First-principles data

Ni3InGe2 (P6/mmm, hexagonal), compare: mixture
functional: RPBE
RPBE equilibrium volume: 15.67 Å3/atom
RPBE formation energy: -0.252 eV atom⁻¹

YHf2N3 (P-3m1, trigonal), compare: mixture
functional: RPBE
RPBE equilibrium volume: 12.81 Å3/atom
RPBE formation energy: -1.523 eV atom⁻¹